Computed values

We ran r2SCAN+rVV10 on NpI3 in Cmcm and found that its out-of-plane distance between a layer's outermost nuclei is 4.88 Å, its bulk interlayer spacing is 7.03 Å and its d_min (interlayer, atom to atom) is 4.24 Å.

When Sr4PbPt4O11 in P-1 is calculated with DFT (r2SCAN), the number of 6s electrons per lead atom in filled states is 1.7, the barycentre of the filled part of the Pb 6s band referenced to the valence band edge E_v is -6.49 eV, the number of 6p electrons per lead atom in filled states is 1.2, the barycentre of the filled part of the Pb 6p band referenced to the valence band edge E_v is -2.75 eV, the number of 5d electrons per platinum atom in filled states is 8.0 and the barycentre of the filled part of the Pt 5d band referenced to the valence band edge E_v is -3.35 eV.

When BaLaMnH6 in F-43m is calculated with DFT (r2SCAN), the m*_DOS (electrons) is 1.4 mₑ, the conduction band effective density of states N_c at room temperature is 4e+19 cm^-3, the splitting between the lowest and second-lowest conduction bands is 0.30 eV, the hole effective mass is 4.1 mₑ, the hole DOS mass m_dh is 8.6 mₑ and the effective density of states in the valence band at room temperature is 6.3e+20 cm^-3.

We ran DFT (r2SCAN) on Pd7Al in Fm-3m (on the lattice of Ag7Al) and found that its near-Fermi-level density of states (DOS, window half-width ≈ 0.2 eV) is 1.488 states/eV per atom.